DFT results

CsFeP2O7 (space group P21/c) by r2SCAN+U -> bulk-to-shear modulus ratio 1.53, longitudinal sound velocity 5.51 km/s, transverse speed of sound 3.26 km/s, average sound velocity 3.61 km/s, Debye characteristic temperature 443 K, κL,min 1.1 W/m-K
BaMnCO₃F₂ (space group P6₃/m, hexagonal), spins ferromagnetic by HSE06+BSE -> Eb^exc of the direct-exciton ground state 1.768 eV, refractive index n at 589 nm with electron-hole interaction 1.666
IrBiSe (space group P2₁3, cubic) by HSE06 -> computed minimum direct band gap 1.644 eV
tin disulfide (0001) deposited on magnesium iodide (0001) by r2SCAN+rVV10 -> W_sep 0.193 J/m^2, minimum atom–atom distance between film and substrate 3.74 angstrom, interface dipole (ID) 0.0935 eV
ordered Ba₀.₇₅Ca₀.₂₅, slab cut parallel to the (110) plane, about 14 Å thick, with Sr for the outermost Ba by r2SCAN -> WF 2.55 eV
monoclinic gallium sesquioxide, carbon-iron pair (C(O)–Fe(Ga)) by PBE0 (remark: the host may rearrange around C_O–Fe_Ga(+5); C_O–Fe_Ga(+5) may not be converged) -> binding energy Eb (energy released on pairing) for C(O) (q = +4) + Fe(Ga) (q = +1) ⇌ (C(O)-Fe(Ga)) (q = +5) 1.28 eV
sodium tin tribromide (space group Cmc2₁, orthorhombic) by HLE16 -> computed energy gap 3.35 eV
Cu3Au-type VIr₃, at 9 GPa by CHGNet 0.3.0 (machine-learned potential) (remark: without LO-TO splitting) -> highest-frequency Γ mode without LO–TO splitting 180 cm^-1
RhPtNiAl3 (space group P3m1), -4.5% biaxial strain in the (0001) plane by BEEF-vdW -> average volume per atom 13.0 Å^3/atom
ScInTe3 (space group Cmc21), In vacancy by r2SCAN+rVV10 with HSE06 band edges (remark: further charges may be stable) -> trap level Et − Ev (1+/1-) 0.23 eV, trap depth Ec − Et (1+/1-) 0.93 eV, trap level Et − Ev (1-/2-) 0.54 eV, trap depth Ec − Et (1-/2-) 0.62 eV, trap level Et − Ev (2-/3-) 0.71 eV, trap depth Ec − Et (2-/3-) 0.45 eV
Mn2ZnGa (space group P4/mmm) by r2SCAN -> mean E_vac for a set of vacancies 1.15 eV
18H-carborundum (space group P3m1, trigonal) by r2SCAN -> hole eff. mass (ab plane) 1.2 m_e, m*h,∥c 5.9 m_e; vs experimental value: SiC (4H, P63mc): hole mass 0.66 m_e (in the basal plane); SiC (6H, P63mc): hole mass 1.85 m_e (along c, 298 K)
C10H8O4N6 (space group P-1) by HSE06 -> computed energy gap 3.71 eV
ScC₆As (space group P6₃mc, hexagonal) by r2SCAN -> maximum thickness-extensional electromechanical coupling k_t² 1.3 %, largest e33 over all crystal orientations 0.23 C m⁻², maximum effective transverse piezoelectric coefficient e31,f 0.35 C m⁻², max. harvester FoM e31,f²/ε 2.1 GPa, hydrostatic piezoelectric charge coefficient 1.1 pC/N, minimum principal piezoelectric strain coefficient for a field along the polar axis -1.5 pC/N
Ga3O3(PO4) (space group R3m) by r2SCAN+rVV10 -> formation enthalpy -2.26 eV atom⁻¹
Na₃Al(HPO₄)(PO₄)(OH) (space group C2/m, monoclinic) by r2SCAN -> bulk modulus B0 66 GPa
HfRuIrIn (space group F4̄3m, cubic) by r2SCAN -> electronic density of states N(EF) with SO coupling 0.09 per eV per atom
W₂Al (space group I4/mmm, tetragonal) by PBEsol -> bulk modulus B0 226 GPa
FePd₇ (space group Fm3̄m, cubic) by MACE-MPA-0 (machine-learned potential) -> lowest Γ-point phonon frequency excluding acoustic modes (imaginary reported as negative) 62.01 cm^-1
Zn₄Al₃ (space group P6₃/m, hexagonal), neutral zinc-on-aluminum antisite, 28-atom cell by optB86b-vdW -> DOS near EF (about ±0.4 eV) 0.348 states/eV per atom
Y₄Si₃H₄Br₄F₁₀ (space group P1̄, triclinic) by r2SCAN with independent particles and HSE06's gap, at 589 nm -> birefringence at 589 nm (if below the direct band gap) 0.355, refractive index at 589 nm (for photon energies below the direct gap) 1.87
C₆H₂₄Ba₂N₂NiO₂₄ (space group P1̄, triclinic) by r2SCAN+U+rVV10 -> formation enthalpy -1.17 eV atom⁻¹
Sr₄Ta₂O₉ (space group P3̄c1, trigonal), at 300 K by r2SCAN -> 50% thermal conductivity accumulation frequency 46 cm^-1, 90% thermal conductivity accumulation frequency 174 cm^-1
Y₂Au₄Zn₃ (space group Cmce, orthorhombic) by r2SCAN -> electronic density of states at the Fermi level N(EF) 0.46 per eV per atom
ScHf₂Zr₄Ti (space group P4/mmm, tetragonal) by r2SCAN -> bulk modulus B0 90 GPa
Cu₃SnSeS₃ (space group Cm, monoclinic) by r2SCAN -> ε′(633 nm) 5.1, ε″(633 nm) 4.5
chalcopyrite silver thioaluminate by r2SCAN (remark: signs depend on the cell's orientation) -> Pockels coefficient r41 -1.65 pm/V, Pockels coefficient r63 -1.63 pm/V
Bi₃SbS₂Se₄ (space group Pm, monoclinic) by PET-OMat-S+D3(BJ) (machine-learned potential) -> average volume per atom 27.0 Å^3/atom
Zn₂Ge (space group Fm3̄m, cubic) by r2SCAN -> C11 93.9 GPa, C12 64.7 GPa, C44 32.4 GPa
Mo3B (space group Cmcm) by r2SCAN -> maximum phonon energy 77 meV
LiNbO3-type magnesium titanium trioxide (space group R3c, rhombohedral), p-type carriers by r2SCAN + spin-orbit coupling -> 600 K Seebeck coefficient when doped to 1e+18 carriers per cubic centimeter 809 μV K⁻¹, 600 K Seebeck coefficient when doped to 1e+19 carriers per cubic centimeter 611 μV K⁻¹, 600 K Seebeck coefficient when doped to 1e+20 carriers per cubic centimeter 414 μV K⁻¹, 600 K Seebeck coefficient when doped to 1e+21 carriers per cubic centimeter 227 μV K⁻¹
Mg₄TiN₄ (space group P1̄, triclinic), neutral titanium vacancy defect, Ti-rich by r2SCAN -> unrelaxed defect formation energy 12.24 eV, ΔM_net 2 μB